Q: What does HSE06 hybrid DFT give for Bi2NdO4Br in P4/mmm, tetragonal (remark: 4f levels left out)?
A: The computed band-gap energy is 2.14 eV.

Task: estimate the PET-OMat-S (machine-learned potential) result for Ti3Ru3BP2 in P-62m.
Answer: lowest optical phonon frequency at Γ (imaginary shown as negative) 140.2 cm-1

Task: estimate the r2SCAN+U result for FePbO3 in R-3, rhombohedral.
Answer: first-neighbor distance r(Fe–O) 2.00 angstrom and first-neighbor distance r(Pb–O) 2.25 angstrom

Q: What does r2SCAN meta-GGA give for the neutral F vacancy (V_F) in Sc2KF7 in Cmmm, orthorhombic (site 8q at 0.19 0.14 0.5, F-rich)?
A: The unrelaxed defect formation energy is 6.93 eV.

Task: estimate the r2SCAN with spin–orbit coupling result for electrons in Ba2Te3 in P-1 (remark: The undoped crystal's own electrons and holes change the coefficient by 10 μV/K or more up to 10¹⁸ per cm³ at 900 K, and the second set's often at heavier doping and lower temperature too. Those values hang on the gap, and on giving electrons and holes the same relaxation time. r2SCAN usually makes a gap too narrow. HSE06 gives these bands a gap of 1.41 eV).
Answer: S at carrier concentration 1e+18 cm⁻³ and T = 900 K -609 uV/K, S at carrier concentration 1e+19 cm⁻³ and T = 900 K -456 uV/K, S at carrier concentration 1e+20 cm⁻³ and T = 900 K -264 uV/K and S at carrier concentration 1e+21 cm⁻³ and T = 900 K -99 uV/K

Q: What does r2SCAN meta-GGA give for La2Ag5Al3 in P-4m2?
A: The ε′(633 nm) is -11 and the imaginary part of the relative permittivity at 633 nm is 16.

Task: estimate the r2SCAN meta-GGA result for PdNi2Y3 in P4/mmm, tetragonal.
Answer: worst-axis ρ_0λ 9.97 ×10⁻¹⁶ Ω m²

Q: What does r2SCAN meta-GGA give for rock salt TiN in Fm-3m, cubic?
A: The reflectance dip wavelength is 430 nm and the reflectivity at the dip wavelength is 10 %.

Task: estimate the r2SCAN meta-GGA result for BiIn2Y5 in I4/mcm, tetragonal.
Answer: N(E_F) including spin-orbit coupling 0.69 per eV per atom

Task: estimate the r2SCAN meta-GGA result for TiCo3Ga2 in P-3m1.
Answer: DOS(E_F) 0.25 per eV per atom

Task: estimate the r2SCAN meta-GGA result for ScAlTeO6 in P-31c.
Answer: computed minimum direct energy gap 4.10 eV and bandgap calculated with spin–orbit coupling (SOC) 4.01 eV

Task: estimate the r2SCAN meta-GGA result for beta-NbON (at 600 K).
Answer: phonon frequency below which 50% of the heat is carried for a grain size of 100 nm 132 cm-1 and phonon frequency below which 90% of the heat is carried for a grain size of 100 nm 445 cm-1

Task: estimate the r2SCAN meta-GGA result for SnPdMg2 in Pmmn, orthorhombic.
Answer: DOS(E_F) 0.23 per eV per atom

Q: What does r2SCAN+rVV10 give for Tl6SI4 in P4/mnc, tetragonal?
A: The in-plane (ab) electron effective mass is 0.55 mₑ and the effective electron mass in the c direction is 0.14 mₑ.

Q: What does r2SCAN meta-GGA give for Hg2Ag2Te3O12 in P21/c, monoclinic?
A: The first-neighbor distance r(Te–O) is 1.85 angstrom, the first-neighbor distance r(Hg–O) is 2.06 angstrom and the first-neighbor distance r(Ag–O) is 2.35 angstrom.

Q: What does r2SCAN meta-GGA give for Re5Nd12C15 in P-62m, hexagonal?
A: The ħω_p (intraband, unscreened) is 1.20 eV, the unscreened plasma energy (minimum over polarisation directions) is 0.97 eV, the position of the lowest plasmon resonance is 14.57 eV, the solar absorptance of an opaque sample is 57 %, the T_lum (film thickness 10 nm) is 31 % and the width of the photon-energy range with hyperbolic dispersion is 0.00 eV.

Task: estimate the r2SCAN meta-GGA result for AlNb4C3 MAX phase.
Answer: surface energy weighted by Wulff facet area fractions 2.31 J m⁻², Wulff area ratio A_{hkl}/A_total for the dominant form 45 %, degree of flatness of the equilibrium particle shape 1, elongation of the equilibrium crystal habit 1.17, degree of sphericity of the equilibrium crystal habit 0.93 and formation energy of a 5 nm nanoparticle -0.409 eV per atom

Task: estimate the r2SCAN meta-GGA result for RhSc6Te2 in P-62m, hexagonal.
Answer: volume scaling exponent of the magnetic moment 3.30 and bulk modulus under hydrostatic loading 77.2 GPa

Q: What does r2SCAN meta-GGA give for K2CaSi2O8C in P6322, hexagonal (at 300 K)?
A: The frequency at which the normalised accumulated lattice thermal conductivity reaches 90% is 482 cm-1.

Task: estimate the HSE06+D3 result for AuCN in P6mm.
Answer: energy at which optical absorption first reaches 10 per micrometre 3.299 eV, optical reflectance for 589 nm light 13.43 %, index of refraction at 589 nm 2.157, optical constant k at λ = 589 nm 0.000, index of refraction at 193 nm 1.679 and optical constant k at λ = 193 nm 0.779

Q: What does r2SCAN meta-GGA give for Sc8Ag7Ba16NaO32(001) in I4/mmm, tetragonal (remark: may be polar)?
A: The surface energy σ is 1.00 J m⁻².

Q: What does r2SCAN meta-GGA give for ReLa2O5 in I4/m, tetragonal (at 300 K)?
A: The frequency at which the normalised accumulated lattice thermal conductivity reaches 50% is 47 cm-1 and the frequency at which the normalised accumulated lattice thermal conductivity reaches 90% is 122 cm-1.

Task: estimate the DFT-LDA result for As substituting for Te in stannite Cu2CdSiTe4 in I-42m (1 in 16).
Answer: computed largest energy gap near the Fermi level 0.233 eV and computed HOMO-LUMO gap 0.000 eV

Q: What does r2SCAN meta-GGA give for the neutral Zr vacancy (V_Zr) (next to 12 Cr and 4 Zr) in AlCr8Zr3 in P3m1, trigonal (36-atom cell, from the pure elements) (remark: doubtful)?
A: The defect formation enthalpy ΔH_f is 4.70 eV.

Q: What does r2SCAN+rVV10 give for K3Pd3As2 in R-3m?
A: The volume-normalised absorption cross-section of a small spherical particle in water over 400–700 nm is 18 μm²/μm³ and the volume-normalised absorption cross-section of a small spherical particle in water over 700–1350 nm is 13 μm²/μm³.

Q: What does PET-OMat-S (machine-learned potential) give for W2Rh4CuNi in P4/nmm (2 + 2 superlattice)?
A: The volume per atom is 13.8 A^3/atom.

Q: What does r2SCAN+rVV10 give for a-Ta2O5-HfO2-Sc2O3 (27.2 mol% Ta2O5 and 19.9 mol% Sc2O3, balance HfO2) (remark: a learned potential made the glass; this method failed its lab check; its conductivities tend to be low)?
A: The Allen-Feldman thermal conductivity at 100 K is 0.371 W/m-K, the Allen-Feldman thermal conductivity at 150 K is 0.520 W/m-K, the Allen-Feldman thermal conductivity at 200 K is 0.634 W/m-K, the Allen-Feldman thermal conductivity at 250 K is 0.718 W/m-K, the Allen-Feldman thermal conductivity at 400 K is 0.858 W/m-K and the Allen-Feldman thermal conductivity at 500 K is 0.902 W/m-K.

Q: What does r2SCAN+rVV10 give for ruthenium aluminide (100) [Pm-3m] on a magnesium oxide (100) [Fm-3m] substrate (remark: this method failed a lab check: work of separation)?
A: The work of separation per unit area is 2.45 J m⁻².

Task: estimate the HSE06 hybrid DFT result for Rb2Fr3AtO6 in C2/m, monoclinic.
Answer: computed band-gap energy 2.38 eV

Task: estimate the r2SCAN meta-GGA result for Sn3TiCa4Si4O20 in P-1, triclinic.
Answer: DOS effective mass m_d* of the conduction band 19 mₑ, effective density of states at the conduction band edge at 300 K 2.1e+21 cm⁻³, energy separation to the next conduction band 0.27 eV, m_h* 4.9 mₑ, density of states effective mass of holes 9.2 mₑ and N_v at 300 K 7e+20 cm⁻³

Task: estimate the r2SCAN meta-GGA result for BiRh4La2As3 in P-4m2, tetragonal.
Answer: As 4p contribution to N(E_F) in states per eV per As atom 0.40

Q: What does r2SCAN meta-GGA give for Ca5In2P6 in Pbam?
A: The P a-axis RMS displacement at 298 K is 0.092 angstrom, the √⟨u_b²⟩ of P at 298 K is 0.091 angstrom and the root-mean-square displacement of phosphorus along the c axis at 298 K is 0.094 angstrom.